Computed values

1. Hg2ZnSSe2 [Cmc21]: r2SCAN meta-GGA unit cell volume (Z = 4) 620.8 Å³, volume per atom 25.87 Å³
2. Cs2NaLaAs2 [P3m1]: r2SCAN meta-GGA unit cell volume 257.8 Å³, number of formula units Z 1